Simulation summary

| compound | symmetry | case | method | remark | E$_{vac}$ − E$_{CBM}$ [eV] | measured |
|---|---|---|---|---|---|---|
| rutile magnesium fluoride | - | (001)-oriented surface, 7.7 Å film | LDA | - | 2.08 | - |
| ordered W$_{0.5}$Mo$_{0.5}$O$_{3}$ | - | 2D slab | r2SCAN | doubtful | 8.04 | - |
| GeSiO4 | C2 | (001) surface, 12.7 Å film | RPBE | - | 4.38 | - |
| KAlF$_{4}$ (potassium tetrafluoroaluminate) | I$\bar{4}$m2 | (100)-oriented surface, 14.6 Å film | PBE+D3(BJ) | - | 2.48 | - |
| baddeleyite-type TaNO | - | (001)-oriented surface, 7.7 Å film | PBE0@PBE | - | 4.18 | - |
| Si (silicon) | - | (110)-oriented surface, 5.8 Å film, hydrogen-capped | r2SCAN | - | 3.30 | - |
| ordered Mg$_{0.5}$Cd$_{0.5}$Cl$_{2}$ | C2/m | 2D slab, 3 layers | PBE+D3(BJ) | - | 3.85 | - |
| CaMgSi (calcium magnesium silicide) | Pnma | (001)-oriented surface, 4.1 Å film | LDA | - | 2.42 | - |
| ordered In$_{0.5}$Al$_{0.5}$N | P3m1 | (11$\bar{2}$0)-oriented surface, 10.0 Å film | PBEsol+D3 | - | 4.22 | - |
| InN (indium nitride) | - | (10$\bar{1}$0)-oriented surface, 6.1 Å film | HSE06 | - | 4.37 | InN (P63mc): surface electron affinity 5.8 eV (approximate value) |
| InSe (indium monoselenide) | - | 2D slab, two layers, parallel, Se over a hollow | r2SCAN | - | 4.48 | - |
| YAl3N4 | C2/m | (100) surface, 14.8 Å film | PBEsol | - | 2.58 | - |